DFT results

[HSE06 + spin-orbit coupling] Ca3InAs2N in Immm, no. 71, conduction-band electrons: peak thermoelectric power factor per relaxation time at 300 K = 3.5 ×10¹⁰ W/(m K² s), peak thermoelectric power factor per relaxation time at 600 K = 13 ×10¹⁰ W/(m K² s), peak thermoelectric power factor per relaxation time at 900 K = 25 ×10¹⁰ W/(m K² s)
[r2SCAN + spin-orbit coupling] Sr4SnTe5 in I4/mmm, holes (remark: The undoped crystal's own electrons and holes change the coefficient by 10 μV/K or more up to 10¹⁸ per cm³ at 900 K, and the second set's often at heavier doping and lower temperature too. Those values hang on the gap, and on giving electrons and holes the same relaxation time. r2SCAN usually makes a gap too narrow. HSE06 gives these bands a gap of 1.07 eV): (PF/τ)_max (300 K, abs(S) ≥ 100 μV/K) = 6.8 ×10¹⁰ W/(m K² s), (PF/τ)_max (600 K, abs(S) ≥ 100 μV/K) = 13 ×10¹⁰ W/(m K² s)
[HSE06 + spin-orbit coupling] LiBa2Si3 in Fddd, no. 70, conduction-band electrons: peak thermoelectric power factor per relaxation time at 300 K = 13 ×10¹⁰ W/(m K² s), peak thermoelectric power factor per relaxation time at 600 K = 23 ×10¹⁰ W/(m K² s), peak thermoelectric power factor per relaxation time at 900 K = 31 ×10¹⁰ W/(m K² s)
[r2SCAN + spin-orbit coupling] layered perovskite La2Ag2Ti3O10, hole-type charge carriers: peak thermoelectric power factor per relaxation time at 300 K = 33 ×10¹⁰ W/(m K² s), peak thermoelectric power factor per relaxation time at 600 K = 47 ×10¹⁰ W/(m K² s), peak thermoelectric power factor per relaxation time at 900 K = 52 ×10¹⁰ W/(m K² s)
[r2SCAN + spin-orbit coupling] ilmenite CdSnO3, hole-type charge carriers: peak thermoelectric power factor per relaxation time at 300 K = 33 ×10¹⁰ W/(m K² s), peak thermoelectric power factor per relaxation time at 600 K = 38 ×10¹⁰ W/(m K² s), peak thermoelectric power factor per relaxation time at 900 K = 40 ×10¹⁰ W/(m K² s)
[r2SCAN + spin-orbit coupling] Ag2MgSnS4 in P-42m, no. 111, hole-type charge carriers (remark: The undoped crystal's own electrons and holes change the coefficient by 10 μV/K or more up to 10¹⁹ per cm³ at 900 K, and the second set's often at heavier doping and lower temperature too. Those values hang on the gap, and on giving electrons and holes the same relaxation time. r2SCAN usually makes a gap too narrow. HSE06 gives these bands a gap of 1.58 eV): (PF/τ)_max (300 K, abs(S) ≥ 100 μV/K) = 15 ×10¹⁰ W/(m K² s)
[r2SCAN + spin-orbit coupling] NaYMgWO6 in P21, no. 4, conduction-band electrons (remark: The electrons are so heavy that they may hop rather than move in bands, which the calculation assumes): peak thermoelectric power factor per relaxation time at 300 K = 7.2 ×10¹⁰ W/(m K² s), peak thermoelectric power factor per relaxation time at 600 K = 10 ×10¹⁰ W/(m K² s), peak thermoelectric power factor per relaxation time at 900 K = 9.8 ×10¹⁰ W/(m K² s)
[HSE06 + spin-orbit coupling] Ba4HfO6 in R-3c, no. 167, conduction-band electrons: peak thermoelectric power factor per relaxation time at 300 K = 7.6 ×10¹⁰ W/(m K² s), peak thermoelectric power factor per relaxation time at 600 K = 15 ×10¹⁰ W/(m K² s), peak thermoelectric power factor per relaxation time at 900 K = 19 ×10¹⁰ W/(m K² s)
[r2SCAN + spin-orbit coupling] Pb2(BO3)Br in P321, electrons: peak thermoelectric power factor per relaxation time at 300 K = 13 ×10¹⁰ W/(m K² s), peak thermoelectric power factor per relaxation time at 600 K = 31 ×10¹⁰ W/(m K² s), peak thermoelectric power factor per relaxation time at 900 K = 42 ×10¹⁰ W/(m K² s)
[HSE06 + spin-orbit coupling] orthorhombic Ca2Ge, conduction-band electrons: peak thermoelectric power factor per relaxation time at 300 K = 9.1 ×10¹⁰ W/(m K² s), peak thermoelectric power factor per relaxation time at 600 K = 28 ×10¹⁰ W/(m K² s), peak thermoelectric power factor per relaxation time at 900 K = 51 ×10¹⁰ W/(m K² s)
[r2SCAN + spin-orbit coupling] SrCa2(PO4)2 in R-3m, no. 166, conduction-band electrons: peak thermoelectric power factor per relaxation time at 300 K = 11 ×10¹⁰ W/(m K² s), peak thermoelectric power factor per relaxation time at 600 K = 29 ×10¹⁰ W/(m K² s), peak thermoelectric power factor per relaxation time at 900 K = 48 ×10¹⁰ W/(m K² s)
[r2SCAN + spin-orbit coupling] AuAlTe2 in Pccm, no. 49, hole-type charge carriers: (PF/τ)_max (300 K, abs(S) ≥ 100 μV/K) = 3.3 ×10¹⁰ W/(m K² s), (PF/τ)_max (600 K, abs(S) ≥ 100 μV/K) = 21 ×10¹⁰ W/(m K² s)
[r2SCAN + spin-orbit coupling] ordered In0.2Al0.8Sb in Imm2, no. 44, conduction-band electrons: (PF/τ)_max (300 K, abs(S) ≥ 100 μV/K) = 24 ×10¹⁰ W/(m K² s)
[HSE06 + spin-orbit coupling] chalcopyrite BeSiAs2, conduction-band electrons: peak thermoelectric power factor per relaxation time at 300 K = 12 ×10¹⁰ W/(m K² s), peak thermoelectric power factor per relaxation time at 600 K = 34 ×10¹⁰ W/(m K² s), peak thermoelectric power factor per relaxation time at 900 K = 66 ×10¹⁰ W/(m K² s)
[r2SCAN + spin-orbit coupling] Cu2SnSeS2 in Cmc21, holes (remark: The undoped crystal's own electrons and holes change the coefficient by 10 μV/K or more up to 10¹⁹ per cm³ at 300 K, up to 10²⁰ at 600 K and up to 10²⁰ at 900 K, and the second set's often at heavier doping and lower temperature too. Those values, of which some even have their sign reversed, hang on the gap, and on giving electrons and holes the same relaxation time. r2SCAN usually makes a gap too narrow. HSE06 gives these bands a gap of 0.60 eV): peak thermoelectric power factor per relaxation time at 300 K = 10 ×10¹⁰ W/(m K² s), peak thermoelectric power factor per relaxation time at 600 K = 29 ×10¹⁰ W/(m K² s), peak thermoelectric power factor per relaxation time at 900 K = 44 ×10¹⁰ W/(m K² s)
[r2SCAN + spin-orbit coupling] AgCuS in Pnma, no. 62, conduction-band electrons (remark: The undoped crystal's own electrons and holes change the coefficient by 10 μV/K or more up to 10¹⁸ per cm³ at 600 K and up to 10¹⁹ at 900 K, and the second set's often at heavier doping and lower temperature too. Those values hang on the gap, and on giving electrons and holes the same relaxation time. r2SCAN usually makes a gap too narrow): peak thermoelectric power factor per relaxation time at 300 K = 26 ×10¹⁰ W/(m K² s), peak thermoelectric power factor per relaxation time at 600 K = 61 ×10¹⁰ W/(m K² s), peak thermoelectric power factor per relaxation time at 900 K = 87 ×10¹⁰ W/(m K² s)